DFT results

At the PET-MAD-S 1.6 (machine-learned potential) level, rhombohedral sodium azide (remark: without LO-TO splitting) shows a highest zone-center phonon frequency of 2200 cm-1.

At the r2SCAN+U level, Li3Fe2O5 in P-1 shows a density of 4.05 g/cm³ and an energy above competing phases of 18 meV/atom.

According to r2SCAN+U, MnZr2Cl6 in P-3m1, #164 has a density of 3.44 g/cm³.

At the PBEsol level, NiGa in Pm-3m, #221 (on the lattice of RuGa) shows a bulk modulus of 90 GPa.

At the r2SCAN+U+rVV10 level, Rb2MnCl4 in I4/mmm shows a formation energy of -2.0 eV/atom.

At the PBE level, HfZr2CN2 in P3m1, #156 shows a volume of 12 Å³/atom.

At the r2SCAN+rVV10 level, Sn4TeSe7 in P3m1, #156 shows a calculated least direct gap of 0.69 eV.

At the HSE06 level, KAuTe in P-6m2, #187 shows a calculated band gap of 0.0 eV.

At the r2SCAN level, Lu2Be4O in P-6m2, #187 shows a density of 7.05 g/cm³, an energy above competing phases of 274 meV/atom, a cohesive energy of 4.58 eV/atom and a states at Fermi level of 0.30 per eV per atom.

At the r2SCAN level, TlSbSiO6 in P-31c, #163 shows a density of 7.33 g/cm³ and a cohesive energy of 4.70 eV/atom.

According to r2SCAN, GdMgCu in P-62m, #189 has a density of 6.25 g/cm³, a cohesive energy of 3.38 eV/atom and a states at Fermi level of 0.75 per eV per atom.

At the r2SCANh level, Cs2LiInH6 in P-3m1, #164 shows a net magnetic moment of 0.0 μB/atom.